DFT results

1. STe<sub>4</sub>Zn<sub>5</sub> (I-4): r2SCAN+rVV10 formation energy from the elements -0.60 eV/atom
2. RbLi2BO3 (Pnma): r2SCAN+rVV10 formation energy from the elements -2.35 eV/atom
3. Bi<sub>2</sub>PbS<sub>4</sub> (R-3m): LDA formation energy from the elements -0.50 eV/atom
4. BiLa<sub>4</sub>Se<sub>3</sub> (Pmmm): r2SCAN+rVV10 formation energy from the elements -2.00 eV/atom
5. Mg7Se2Te5 (R3m): PET-MAD-S 1.6 (machine-learned potential) formation energy from the elements -1.17 eV/atom
6. C<sub>3</sub>In<sub>4</sub> (R-3m): PBEsol formation energy from the elements 0.98 eV/atom
7. Au<sub>2</sub>MgPd<sub>3</sub> (P-3m1): WC (remark: doubtful: it includes the strain energy of another functional's geometry) formation energy from the elements -0.37 eV/atom
8. KS (P-62m): r²SCAN formation energy from the elements -1.12 eV/atom; vs experimental value: formation enthalpy = -432.2 kJ/mol for K2S2 (298 K)